{"compound": "Sr3TiO5", "space_group": "I4/mcm, no. 140", "method": "r2SCANh", "unit-cell volume (Z = 4) [Å³]": 542.5}
{"compound": "C3IN", "space_group": "P21/m, no. 11", "method": "r2SCAN+D3(BJ)", "unit-cell volume [Å³]": 211.4, "number of atoms in the cell": 10}